compound & space group & case & theory & remark & formation energy E_f [eV] \\
\hline
RaHfN2 & P4/nmm & neutral N vacancy, N-rich & r2SCAN meta-GGA & - & 3.43 \\
Co5Pt7 & No. 8 & neutral Pt_Co (site 3 of 5), in the platinum-rich limit, using a cell of 36 atoms & MACE-MPA-0 (machine-learned potential) & - & -0.14 \\
TaWCr2 & No. 225 & neutral V_Ta, 32-atom host supercell, chemical potentials taken from the elemental phases & DFT (PBEsol) & - & 4.78 \\
SnSi15 & No. 8 & neutral Sn_Si (site 4 of 15), in the tin-rich limit, using a cell of 48 atoms & PET-OMat-S (machine-learned potential) & - & 0.56 \\
In2BiSbTe4 & No. 10 & neutral V_Sb, 32-atom host supercell, chemical potentials taken from the elemental phases & r2SCAN meta-GGA & doubtful & -0.27 \\
CrTiZrN3 & I4mm & neutral Cr-on-Zr antisite, 30-atom cell, from the pure elements & r²SCAN+rVV10 & - & 2.25 \\
TiNbN2 & No. 10 & neutral V_Nb (site 1 of 2), 24-atom host supercell, chemical potentials taken from the elemental phases & DFT (PBEsol) & - & 1.77 \\
CsPd2Bi2 & No. 12 & neutral V_Cs, Cs-rich limit & r²SCAN+rVV10 & - & 2.18 \\
CuPS3 & No. 136 & neutral V_Cu, Cu-rich limit & r2SCAN meta-GGA & - & 0.94 \\
SrTcO3 & Imma & neutral O vacancy (6-fold site), 30-atom cell, from the pure elements & MACE-MPA-0 (machine-learned potential) & - & 4.55 \\
Yb5Sn3 & No. 140 & neutral V_Sn (10-fold site), in the tin-rich limit, using a cell of 32 atoms & DFT (PBEsol) & doubtful: it relaxed to a cell whose proportions differ from the given one's by over 8% & 2.94 \\
Hg2SiS4 & I-4 & neutral S vacancy, 35-atom cell, from the pure elements & N12 & doubtful: it includes the strain energy of another functional's geometry & 1.53 \\